FrPdF3 (Pm-3m) by r2SCAN shifted to the HSE06 gap → direct absorption onset at α = 10 μm⁻¹ 4.06 eV, direct-transition absorption coefficient α(589 nm) 0.00 per μm, ideal PCE at 0.5 μm absorber thickness (direct transitions only) 0.0 %
Bi12SnO20 (bismuth tin oxide) (I23) by r2SCAN shifted to the HSE06 gap → direct absorption onset at α = 10 μm⁻¹ 4.12 eV, direct-transition absorption coefficient α(589 nm) 0.00 per μm, ideal PCE at 0.5 μm absorber thickness (direct transitions only) 0.0 %
Mg6ZrS8 (magnesium zirconium sulfide) (Fm-3m) by r2SCAN shifted to the HSE06 gap → direct absorption onset at α = 10 μm⁻¹ 3.32 eV, direct-transition absorption coefficient α(589 nm) 0.00 per μm, ideal PCE at 0.5 μm absorber thickness (direct transitions only) 3.9 %
Ca4Ta6O19 (I23) by r2SCAN shifted to the HSE06 gap → direct absorption onset at α = 10 μm⁻¹ 5.27 eV, direct-transition absorption coefficient α(589 nm) 0.00 per μm, ideal PCE at 0.5 μm absorber thickness (direct transitions only) 0.0 %
RbMnPdCl6 (Cm) by r2SCAN+U+rVV10 shifted to the HSE06 gap → direct absorption onset at α = 10 μm⁻¹ 1.37 eV, ideal PCE at 0.5 μm absorber thickness (direct transitions only) 33.6 %
InF3 (Im-3) by r2SCAN shifted to the HSE06 gap → direct absorption onset at α = 10 μm⁻¹ 7.25 eV, direct-transition absorption coefficient α(589 nm) 0.00 per μm, ideal PCE at 0.5 μm absorber thickness (direct transitions only) 0.0 %
PtAgH2Cl8 (C2/m) by r2SCAN+rVV10 shifted to the HSE06 gap → direct absorption onset at α = 10 μm⁻¹ 1.59 eV, ideal PCE at 0.5 μm absorber thickness (direct transitions only) 28.3 %
Al2Fe3Si3O12 (Cc) by r2SCAN+U shifted to the HSE06 gap → direct absorption onset at α = 10 μm⁻¹ 6.21 eV, direct-transition absorption coefficient α(589 nm) 0.00 per μm, ideal PCE at 0.5 μm absorber thickness (direct transitions only) 0.0 %
Fr2TlLuF6 (francium thallium lutetium fluoride) (Fm-3m) by r2SCAN shifted to the HSE06 gap + spin-orbit coupling → direct absorption onset at α = 10 μm⁻¹ 5.82 eV, direct-transition absorption coefficient α(589 nm) 0.00 per μm, ideal PCE at 0.5 μm absorber thickness (direct transitions only) 0.0 %
Ca6PdO8 (calcium palladium oxide) (Fm-3m) by r2SCAN shifted to the HSE06 gap → direct absorption onset at α = 10 μm⁻¹ 4.41 eV, direct-transition absorption coefficient α(589 nm) 0.00 per μm, ideal PCE at 0.5 μm absorber thickness (direct transitions only) 0.5 %
Ra3Fe2O8 (radium iron oxide) (R-3m) by r2SCAN+U shifted to the HSE06 gap → direct absorption onset at α = 10 μm⁻¹ 1.85 eV, ideal PCE at 0.5 μm absorber thickness (direct transitions only) 20.9 %
K4CuNi3F12 (potassium copper nickel fluoride) (Im-3m) by r2SCAN+U shifted to the HSE06 gap → direct absorption onset at α = 10 μm⁻¹ 6.24 eV, direct-transition absorption coefficient α(589 nm) 0.00 per μm, ideal PCE at 0.5 μm absorber thickness (direct transitions only) 0.0 %
polonium dioxide (PoO2) (Fm-3m) by r2SCAN shifted to the HSE06 gap → direct absorption onset at α = 10 μm⁻¹ 4.21 eV, direct-transition absorption coefficient α(589 nm) 0.00 per μm, ideal PCE at 0.5 μm absorber thickness (direct transitions only) 0.0 %
NiHfF6 (Fm-3m) by r2SCAN+U shifted to the HSE06 gap → direct absorption onset at α = 10 μm⁻¹ 7.29 eV, direct-transition absorption coefficient α(589 nm) 0.00 per μm, ideal PCE at 0.5 μm absorber thickness (direct transitions only) 0.0 %
Cs2NaNdF6 (cesium sodium neodymium fluoride) (Fm-3m) by r2SCAN shifted to the HSE06 gap → direct absorption onset at α = 10 μm⁻¹ 9.66 eV, direct-transition absorption coefficient α(589 nm) 0.00 per μm, ideal PCE at 0.5 μm absorber thickness (direct transitions only) 0.0 %
Fr2LiTlF6 (francium lithium thallium fluoride) (Fm-3m) by r2SCAN shifted to the HSE06 gap → direct absorption onset at α = 10 μm⁻¹ 5.70 eV, direct-transition absorption coefficient α(589 nm) 0.00 per μm, ideal PCE at 0.5 μm absorber thickness (direct transitions only) 0.0 %
CaTa2O6 (Fm-3m) by r2SCAN shifted to the HSE06 gap → direct absorption onset at α = 10 μm⁻¹ 4.60 eV, direct-transition absorption coefficient α(589 nm) 0.00 per μm, ideal PCE at 0.5 μm absorber thickness (direct transitions only) 0.1 %
cesium hexafluorogermanate (Cs2GeF6) (Fm-3m) by r2SCAN shifted to the HSE06 gap → direct absorption onset at α = 10 μm⁻¹ 9.52 eV, direct-transition absorption coefficient α(589 nm) 0.00 per μm, ideal PCE at 0.5 μm absorber thickness (direct transitions only) 0.0 %
Fr2NaTbI6 (francium sodium terbium iodide) (Fm-3m) by r2SCAN+rVV10 shifted to the HSE06 gap → direct absorption onset at α = 10 μm⁻¹ 4.53 eV, direct-transition absorption coefficient α(589 nm) 0.00 per μm, ideal PCE at 0.5 μm absorber thickness (direct transitions only) 0.0 %
K2ZnCoF6 (potassium zinc cobalt fluoride) (Fm-3m) by r2SCAN+U shifted to the HSE06 gap → direct absorption onset at α = 10 μm⁻¹ 7.41 eV, direct-transition absorption coefficient α(589 nm) 0.00 per μm, ideal PCE at 0.5 μm absorber thickness (direct transitions only) 0.0 %
cubic double perovskite lead scandium tantalate by r2SCAN shifted to the HSE06 gap + spin-orbit coupling → direct absorption onset at α = 10 μm⁻¹ 3.96 eV, direct-transition absorption coefficient α(589 nm) 0.00 per μm, ideal PCE at 0.5 μm absorber thickness (direct transitions only) 2.5 %
MgP3O9 (Cc) by r2SCAN shifted to the HSE06 gap → direct absorption onset at α = 10 μm⁻¹ 1.32 eV, ideal PCE at 0.5 μm absorber thickness (direct transitions only) 31.6 %
ZnHfF6 (zinc hafnium fluoride) (Fm-3m) by r2SCAN shifted to the HSE06 gap → direct absorption onset at α = 10 μm⁻¹ 9.40 eV, direct-transition absorption coefficient α(589 nm) 0.00 per μm, ideal PCE at 0.5 μm absorber thickness (direct transitions only) 0.0 %
C30H15IN9 (P1) by r2SCAN+rVV10 shifted to the HSE06 gap → direct absorption onset at α = 10 μm⁻¹ 1.46 eV, ideal PCE at 0.5 μm absorber thickness (direct transitions only) 7.8 %